We ran r2SCAN on G-phase Nb6Fe16Si7 [Fm-3m] (remark: metallic, and in good metals electrons carry most of the heat) and found that its ratio of bulk modulus to shear modulus is 2.07, its v$_l$ is 6.33 km/s, its speed of sound (transverse waves) is 3.43 km/s, its average acoustic velocity is 3.83 km/s, its T$_D$ is 489 K and its minimal lattice thermal conductivity (k$_{min}$) is 1.3 W m-1 K-1.
When Ca2MgPtO6 [P21/c] is calculated with r2SCAN, the ratio of bulk modulus to shear modulus is 2.10, the v$_l$ is 6.44 km/s, the speed of sound (transverse waves) is 3.47 km/s, the average acoustic velocity is 3.88 km/s, the T$_D$ is 511 K and the minimal lattice thermal conductivity (k$_{min}$) is 1.5 W m-1 K-1.
We ran r2SCAN on Sr8Co3N8 [C2/m] and found that its ratio of bulk modulus to shear modulus is 1.79, its v$_l$ is 4.82 km/s, its speed of sound (transverse waves) is 2.73 km/s, its average acoustic velocity is 3.03 km/s, its T$_D$ is 340 K and its minimal lattice thermal conductivity (k$_{min}$) is 0.81 W m-1 K-1.
We ran r2SCAN+U on Fe$_3$Sb(PO$_4$)$_4$ [Pm] and found that its ratio of bulk modulus to shear modulus is 1.17, its v$_l$ is 5.08 km/s, its speed of sound (transverse waves) is 3.21 km/s, its average acoustic velocity is 3.54 km/s, its T$_D$ is 459 K and its minimal lattice thermal conductivity (k$_{min}$) is 1.2 W m-1 K-1.